Computed values

| Formula | Theory | Remark | Result |
|---|---|---|---|
| hexagonal dysprosium (0001)/rhombohedral bismuth selenide (0001) | r2SCAN+rVV10 with HSE06 band edges | this method failed a lab check: a barrier's change between two metals on one substrate; 4f levels left out | p-type Schottky barrier 1.01 eV |
| crystalline HfMoC2/amorphous hafnium silicate gate stack, interfacial oxygen 4.5 nm⁻² | r2SCAN with HSE06 band edges | a learned potential made the glass; doubtful | p-type Schottky barrier 4.496 eV |
| amorphous Al0.5Ta0.5O1.45N0.36/4H-SiC stack | r2SCAN with hybrid band edges | a learned potential made the glass | valence-edge offset (barrier for holes) 1.619 eV |
| nickel germanide/In2AsP (001) contact | r2SCAN with HSE06 band edges | this method failed a lab check: a barrier's change between two contacts on one III–V crystal; this method failed a lab check: a barrier's change between two nitrides or other such compounds on Si or Ge | p-type Schottky barrier 0.80 eV |
| amorphous Tb0.6Si0.4O1.7 on 4H-SiC | r2SCAN with hybrid band edges | a learned potential made the glass; 4f levels left out | valence-edge offset (barrier for holes) 2.455 eV |
| P63/mmc C(0001) on I4/mmm Bi2O2Se(112) | r2SCAN+rVV10 with HSE06 band edges | this method failed a lab check: a barrier's change between two metals on one substrate | p-type Schottky barrier 0.57 eV |
| crystalline W3ZrN4 on amorphous HfO2 with 7 O/nm² between them | r2SCAN with HSE06 band edges | a learned potential made the glass; doubtful | p-type Schottky barrier 2.928 eV |
| gadolinium/Ga2AsP (001) contact | r2SCAN with HSE06 band edges | this method failed a lab check: a barrier's change between two contacts on one III–V crystal; this method failed a lab check: a barrier's change between two nitrides or other such compounds on Si or Ge; 4f levels left out | p-type Schottky barrier 1.20 eV |
| amorphous Al0.9Ba0.1O1.05N0.26 on GaN | r2SCAN with hybrid band edges | a learned potential made the glass | valence-edge offset (barrier for holes) -0.152 eV |
| Mg3Ba/amorphous alumina gate stack | r2SCAN with HSE06 band edges | a learned potential made the glass; doubtful | p-type Schottky barrier 5.06 eV |
| Bi3Hf/amorphous silica gate stack | r2SCAN with HSE06 band edges | a learned potential made the glass; doubtful | p-type Schottky barrier 5.098 eV |
| crystalline Ta3AlN4 on amorphous Al2O3 | r2SCAN with HSE06 band edges | a learned potential made the glass; doubtful | p-type Schottky barrier 4.38 eV |